Calculated properties

Q: What does r2SCAN meta-GGA give for a Hf3SnN2(0001) slab (P6_3/mmc)?
A: The surface energy is 1.61 J/m^2.